crystal  symmetry  theory  unit-cell volume [Å³]  number of atoms in the cell  volume per atom [Å³]
Ni₂RuW  No. 123  MS-B86bl  49.85  4  12.46